Computed values

When Mg2PtSn in P4/mmm is calculated with r2SCAN+SOC, the unit cell volume is 76.71 Å³ and the number of formula units Z is 1.
When Sc2Se3 in Pnma is calculated with r2SCAN+rVV10, the unit cell volume (20 atoms) is 419.5 Å³.
When Au3Zn3SnGe in Pm is calculated with PBEsol, the unit cell volume is 141.3 Å³ and the number of formula units Z is 1.
When TaCo3Si5 in I-4m2 is calculated with r2SCAN+rVV10, the unit cell volume (Z = 2) is 239.5 Å³.
When RuThP$_8$ in P-31c, No. 163 is calculated with r²SCAN, the unit cell volume (20 atoms) is 372.2 Å³.
When CrTlK$_2$F$_6$ in Fm-3m, No. 225 is calculated with PBE+U, the unit cell volume is 759.6 Å³ and the number of atoms in the cell is 40.
When CdTe$_2$ in Pa-3, No. 205 is calculated with r2SCAN+rVV10, the unit cell volume (12 atoms) is 370.1 Å³.
When Pd8Ta3Si in P-6m2 is calculated with r²SCAN, the unit cell volume (Z = 1) is 186.4 Å³.